First-principles data

r2SCAN+rVV10 gives CsCu2I3 [Cmcm] a magnetic moment of 0.00 μ_B/atom. DFT-r2SCAN gives K2Nb5O9 [P4/mmm] a magnetic moment of 0.00 μ_B/atom. DFT-r2SCAN predicts that NbOsB [Pmma] has a magnetic moment of 0.00 μ_B/atom. r2SCAN+rVV10 predicts that Cs2Hg2CdTe4 [Ibam] has a magnetic moment of 0.00 μ_B/atom. DFT-r2SCAN predicts that Pr2ThPt2 [R-3] (remark: 4f moments left out) has a magnetic moment of 0.00 μ_B/atom. DFT-r2SCAN gives Cs2ClF2 [I4/mcm] a magnetic moment of 0.00 μ_B/atom. DFT-r2SCAN gives CuInSe2 [P4_12_12] a magnetic moment of 0.00 μ_B/atom. DFT-HSE06 gives LuCu2Se2I [R3m] a magnetic moment of 0.00 μ_B/atom.